Calculations on distrontium cuprate (Sr2CuO3) (Immm, No. 71) (+1% uniaxial strain parallel to [001]) with r²SCAN yield a maximum first-shell bond length around copper of 1.958 angstrom and a mean strain normal to the load axis of -0.283 %.
Calculations on Cu2GeHgSe2Te2 (Amm2, No. 38) with r²SCAN yield a maximum first-shell bond length around copper of 2.571 angstrom.